Simulation summary

Q: What does a test of r2SCAN+U's magnetic order (no splitting calculated) give for V$_{3}$SrO$_{9}$ (C222$_{1}$, #20) (remark: not an altermagnet)?
A: The average altermagnetic spin splitting (HSE06) is 0.000 eV.